Computed values

## Si-III
PET-OMat-S (machine-learned potential) results
conventional cell volume (16 atoms): 294.7 Å³

## Co2HfGe (Cmcm)
r2SCAN meta-GGA results
conventional cell volume: 226.4 Å³
number of formula units Z: 4

## LaAu3Br6 (R-3)
GGA-PBE results
conventional cell volume (hexagonal axes): 1127 Å³
number of atoms in the cell: 30
volume per atom: 37.56 Å³

## NaEuBO3 (P6_3/m)
r2SCAN meta-GGA results
conventional cell volume: 148.7 Å³
number of formula units Z: 2

## HgBe4I10 (C2/m)
r2SCAN meta-GGA results
conventional cell volume (Z = 2): 1183 Å³

## Ho2V2O7 pyrochlore
HSE06 hybrid DFT results
conventional cell volume: 981.2 Å³
number of atoms in the cell: 88

## IrCuAl2 (Cmmm)
DFT-LDA results
conventional cell volume: 370.5 Å³
number of formula units Z: 6
volume per atom: 15.44 Å³

## Li2GeIrO6 (Pnn2)
r2SCAN meta-GGA results
conventional cell volume: 196.4 Å³
number of atoms in the cell: 20
volume per atom: 9.820 Å³

## Cu2AlGaS4 (I-4)
MACE-MPA-0 (machine-learned potential) results
conventional cell volume: 303.8 Å³
number of formula units Z: 2

## CoSi3P3 (P21)
r2SCAN meta-GGA results
conventional cell volume (28 atoms): 429.8 Å³

## ZnAlSbTe (Pmn2_1)
r2SCAN meta-GGA results
conventional cell volume (8 atoms): 232.2 Å³

## Sn2GeC5 (P3m1)
PET-OMat-S (machine-learned potential) results
conventional cell volume (Z = 1): 103.2 Å³
volume per atom: 12.91 Å³